DFT results

* monoclinic Hg2BrF [Cm]: HSE06 calculated electronic band gap 2.57 eV
* I-42d ZnSnSb2(101) on I-42d AgGaTe2(101), fit 2: r²SCAN+rVV10 work of separation W_sep 0.71 J/m^2, shortest interatomic distance across the interface 2.55 Å
* tetragonal BaLa2ZnO5 [I4/mcm], O monovacancy, site 4c at 0 0 0: HSE06 (remark: further charges may be stable) (2+/0) defect level above the top of the valence band 3.03 eV, (2+/0) defect level below the bottom of the conduction band 1.63 eV
* MoGaAl4 [P6322]: r2SCAN average interband dielectric loss factor ε″ over the 800–2500 nm band 20
* cubic Ho3Ni6Al2 [Im-3m]: r2SCAN density of states at the Fermi level 0.53 per eV per atom
* orthorhombic Ca2NbO3N [Cmc2_1]: HSE06 calculated electronic band gap 4.37 eV
* orthorhombic iron cobaltite(110) slab [Imma], half a layer of Co termination above CoFeO4: r²SCAN+U site-projected magnetic moment of the outermost Co atoms 2.45 μB, site-projected magnetic moment of the outermost Fe atoms 3.83 μB
* monoclinic Y6PdSe5 [C2/m]: r2SCAN free-carrier plasma energy without interband screening 1.88 eV, smallest eigenvalue of the unscreened plasma frequency tensor 1.70 eV, energy of the lowest-lying plasmon 12.15 eV, LSPR quality factor −ε′/ε″ (λ = 633 nm) 0.58, fraction of incident sunlight absorbed by an opaque specimen 51 %, luminous transmittance of a 10 nm thick film 60 %
* orthorhombic NbNi2 [Immm]: vdW-DF-cx (remark: doubtful: the differences between the cells may be largely numerical noise or rounding) min. optical phonon freq. at Γ (imag. as negative) 174.7 cm⁻¹
* β-barium hydroxide, electrons in the conduction band: HSE06+SOC maximum power factor divided by relaxation time at 300 K 2.7 ×10¹⁰ W/(m K² s), maximum power factor divided by relaxation time at 600 K 7.3 ×10¹⁰ W/(m K² s), maximum power factor divided by relaxation time at 900 K 13 ×10¹⁰ W/(m K² s)
* orthorhombic Ca4TeSeF4 [Cmmm], +3% biaxial strain in the (001) plane, other dimensions held: PET-OMAD-S (machine-learned potential) energy relative to the unstrained structure 12.05 meV atom⁻¹, mean in-plane stress (negative in compression) 3.263 GPa
* huntite-type neodymium gallium borate, at 300 K: r2SCAN lattice contribution to the thermal conductivity parallel to a 4.7 W m⁻¹ K⁻¹, b-direction phonon thermal conductivity k_ph 4.7 W m⁻¹ K⁻¹, κ_L,c 5.6 W m⁻¹ K⁻¹
* rhombohedral TlSr2IO6 [R3]: r2SCAN E_above_hull 96 meV atom⁻¹, cohesive energy per atom 4.07 eV per atom, theoretical density 5.85 g/cm³, energy of formation including the spin-orbit interaction -1.647 eV per atom
* MgMnTe2 [P-4m2], transition: Néel: HSE06 fit to orders, Monte Carlo T_N (HSE06, fit to magnetic configurations) 112 K
* orthorhombic ZnGeN2 [Pna21], neutral Zn vacancy, Zn-rich: r2SCAN formation energy without structural relaxation 5.76 eV, change in net magnetic moment 2 μB
* monoclinic Sc2PuCl6 [C2/m]: HSE06 calculated bandgap in the monolayer limit 0.77 eV